Simulation summary

According to r2SCAN, Mg5Au4Al4 [No. 87] has a mean Bader basin volume (Mg) of 6.9 Å³, a mean Bader basin volume (Au) of 39.7 Å³ and a mean Bader basin volume (Al) of 11.3 Å³.
According to r2SCAN, CaMg2Sn2 [No. 129] has a mean Bader basin volume (Ca) of 17.5 Å³, a mean Bader basin volume (Mg) of 7.9 Å³ and a mean Bader basin volume (Sn) of 50.4 Å³.
According to r2SCAN, Cu3VTe3Se [No. 160] has a mean Bader basin volume (Cu) of 15.7 Å³, a mean Bader basin volume (V) of 11.3 Å³, a mean Bader basin volume (Te) of 36.4 Å³ and a mean Bader basin volume (Se) of 30.3 Å³.
According to r2SCAN, NbCo2Ir [Cmcm] has a mean Bader basin volume (Nb) of 12.0 Å³, a mean Bader basin volume (Co) of 11.4 Å³ and a mean Bader basin volume (Ir) of 18.1 Å³.
At the r2SCAN level, Sc3Ru2RhAl3 [No. 189] shows a mean Bader basin volume (Sc) of 10.9 Å³, a mean Bader basin volume (Ru) of 30.2 Å³, a mean Bader basin volume (Rh) of 31.1 Å³ and a mean Bader basin volume (Al) of 9.1 Å³.
At the r2SCAN level, SrSO4 [Pnma] shows a mean Bader basin volume (Sr) of 17.0 Å³, a mean Bader basin volume (S) of 3.4 Å³ and a mean Bader basin volume (O) of 15.9 Å³.
At the r²SCAN+rVV10 level, SrYInCl6 [P-31c] shows a mean Bader basin volume (Sr) of 19.1 Å³, a mean Bader basin volume (Y) of 13.9 Å³, a mean Bader basin volume (In) of 31.9 Å³ and a mean Bader basin volume (Cl) of 36.2 Å³.
At the r2SCAN level, Ti6Co7Ga16 [I4/mmm] shows a mean Bader basin volume (Ti) of 11.4 Å³, a mean Bader basin volume (Co) of 13.6 Å³ and a mean Bader basin volume (Ga) of 14.8 Å³.
According to r2SCAN, Ca2RuIrSi2 [P-4m2] has a mean Bader basin volume (Ca) of 15.0 Å³, a mean Bader basin volume (Ru) of 19.7 Å³, a mean Bader basin volume (Ir) of 23.5 Å³ and a mean Bader basin volume (Si) of 22.9 Å³.
At the r2SCAN level, Cu2Cr3SbS8 [R-3m] shows a mean Bader basin volume (Cu) of 13.9 Å³, a mean Bader basin volume (Cr) of 9.6 Å³, a mean Bader basin volume (Sb) of 15.2 Å³ and a mean Bader basin volume (S) of 22.5 Å³.
At the r2SCAN level, LaAgAl5 [P4/mmm] shows a mean Bader basin volume (La) of 21.9 Å³, a mean Bader basin volume (Ag) of 30.3 Å³ and a mean Bader basin volume (Al) of 18.1 Å³.
According to r²SCAN+rVV10, C6H12N6O10Zn [P-1] has a mean Bader basin volume (Zn) of 9.0 Å³, a mean Bader basin volume (C) of 8.6 Å³, a mean Bader basin volume (O) of 15.8 Å³, a mean Bader basin volume (N) of 10.4 Å³ and a mean Bader basin volume (H) of 2.9 Å³.